Computed values

When the (001) surface of barium aluminum sulfide Ba3Al2S6 [C2/c] (Ba termination above S, from the bulk band edges) is calculated with r2SCAN+rVV10, the surface electron affinity is 1.9 eV.
We ran r2SCAN+rVV10 on the (010) surface of Ag2MgSiSe4 [Pc] and found that its surface ionization potential (IP) is 5.9 eV.
When TiBiSe2 [P-6m2] is calculated with GAM, the density of states N(E) averaged over approximately EF ± 0.4 eV is 0.394 states/eV per atom, the spin polarization near the Fermi level is 21.98 % and the maximum local spin moment is 0.736 μB.
When the Ca-Cu-Ag-Ga compound Ca2Cu4AgGa3 [P-4m2] is calculated with DFT-r2SCAN, the theoretical band gap Eg is 0.0 eV.
When Ba2MgBiSb [Cmc21] is calculated with r2SCAN+rVV10 and r2SCAN (remark: signs depend on the cell's orientation), the piezoelectric constant d15 is -2.1 pC/N, the piezoelectric constant d24 is -16.1 pC/N, the piezoelectric constant d31 is -4.4 pC/N, the piezoelectric constant d32 is -18.1 pC/N and the piezoelectric constant d33 is 28.9 pC/N.
When Zr6GeBi2 [P-62m] is calculated with DFT-r2SCAN, the N(EF) including spin-orbit coupling is 0.32 per eV per atom.
We ran DFT-HSE06 on the calcium copper oxide CaCuO2 [C2/m] and found that its magnitude of the largest Cu magnetic moment within atomic spheres is 0.71 μB and its magnitude of the largest O magnetic moment within atomic spheres is 0.14 μB. Experimentally, CaCuO2 (P4/mmm) has an ordered moment of 0.51 μB (for Cu).
When the Ta-Mo compound TaMo2 [Cmcm] is calculated with DFT-PBEsol, the lowest q = 0 optical phonon frequency ν_opt (minus sign if imaginary) is 124.2 cm-1, the electron-phonon mass enhancement parameter λ is 0.275 and the electronic mean free path ℓ at 300 K is 16.21 nm.